Simulation summary

## Rh6Zn5Al (Cmmm)
DFT-r2SCAN results
states at the Fermi level per eV per atom of its element (Rh 4d): 0.57
states at the Fermi level per eV per atom of its element (Zn 3d): 0.020
states at the Fermi level per eV per atom of its element (Al 3p): 0.19